Computed values

CuAlS2 (P63/mmc)
functional: PBEsol+D3(BJ)
cell volume (Z = 2): 141.1 Å³

monoclinic K2EuGeSe5 (P21/c)
functional: DFT-PBE
remark: it relaxed far from the starting structure
cell volume V (36 atoms): 1082 Å³

cubic NaBaHgBi (F-43m)
functional: DFT-HSE06
unit cell volume: 543.4 Å³
number of atoms in the cell: 16

orthorhombic Hf4InAl (Cmmm)
functional: PET-MAD-S 1.6 (machine-learned potential)
unit cell volume: 251.7 Å³
number of formula units Z: 2
volume per atom: 20.97 Å³

monoclinic Cs2Hg2UCl6 (C2/m)
functional: r²SCAN+rVV10
volume of the conventional unit cell: 751.3 Å³
number of formula units Z: 2

tetragonal Nb3Te2 (I4/mmm)
functional: r²SCAN+D4
unit cell volume (10 atoms): 227.9 Å³

rhombohedral InBAsSb (R3m)
functional: DFT (LDA)
unit cell volume (hexagonal axes): 244.8 Å³
number of formula units Z: 3
volume per atom: 20.40 Å³

rhombohedral NaLi2Sb (R3m)
functional: DFT-r2SCAN
unit cell volume (hexagonal axes, Z = 3): 300.1 Å³

orthorhombic Ga4NAs3 (Pmm2)
functional: DFT (LDA)
cell volume (8 atoms): 151.7 Å³

Au4In (P-6m2)
functional: DFT-PBEsol
unit cell volume: 180.4 Å³
number of atoms in the cell: 10

tetragonal SnSi7C8 (P-4m2)
functional: r²SCAN+rVV10
cell volume (16 atoms): 174.8 Å³

orthorhombic Hf7AlC2N2 (Pmm2)
functional: DFT-r2SCAN
cell volume V: 182.9 Å³
number of formula units Z: 1

cubic Ga3S4 (Fd-3m)
functional: DFT-r2SCAN
conventional cell volume: 1069 Å³
number of atoms in the cell: 56

monoclinic Na2TiO3 (C2/m)
functional: DFT-r2SCAN
volume of the unit cell: 261.4 Å³
number of atoms in the cell: 24
volume per atom: 10.89 Å³

orthorhombic K2AgAs (Cmcm)
functional: DFT-r2SCAN
volume of the conventional unit cell (16 atoms): 474.6 Å³

tetragonal Y2Sc2Ge2N (I4/mmm)
functional: PET-OMAD-S (machine-learned potential)
conventional cell volume (Z = 2): 271.7 Å³

monoclinic Nb2AsP (Pc)
functional: DFT-r2SCAN
unit cell volume (8 atoms): 134.0 Å³

Hf2NbC3 (C2/m)
functional: DFT-HSE06
cell volume V: 143.4 Å³
number of atoms in the cell: 12

hexagonal Li3Ba3SbBi2 (P-62m)
functional: DFT-HSE06
unit-cell volume: 298.9 Å³
number of formula units Z: 1
volume per atom: 33.21 Å³

rhombohedral Mo3S4 (R-3)
functional: r²SCAN+rVV10
unit cell volume (hexagonal axes): 796.7 Å³
number of atoms in the cell: 42

tetragonal KBiHf2O6 (P4mm)
functional: SOGGA11
unit cell volume: 147.2 Å³
number of formula units Z: 1

Co21NiPt2 (Immm)
functional: DFT-r2SCAN
unit cell volume (48 atoms): 542.1 Å³

rhombohedral Pb2SnHfO6 (R3m)
functional: PET-MAD-S 1.6 (machine-learned potential)
unit-cell volume (hexagonal axes, 30 atoms): 422.2 Å³

monoclinic Ca4SnAs7 (Cm)
functional: DFT-HSE06
unit cell volume (Z = 2): 567.0 Å³